Simulation summary

compound & symmetry & system & theory & result \\
\hline
Sn12SrNa10 & I-43m, cubic & - & r2SCAN meta-GGA & calculated least direct gap with spin-orbit coupling 0.94 eV \\
hcp Ru & P63/mmc & +3% uniaxial strain along [0001] & r2SCAN meta-GGA & lowest optical phonon at the zone centre (negative if imaginary) 183.8 cm⁻¹ \\
TlInGeF6 & P3m1 & - & r2SCAN meta-GGA & electrons per atom (filled shells, F 2p) 5.6; band centre from the valence band top (filled shells, F 2p) -3.94 eV \\
SnScCuSe3 & P21/m, monoclinic & - & r2SCAN meta-GGA & quadrupole coupling size (Sc) 5.26 MHz; highest NQR line (Sc) 1.02 MHz; field gradient Vzz (Sn) -4.65 ×10²¹ V/m²; field gradient's asymmetry (Sn) 0.46 \\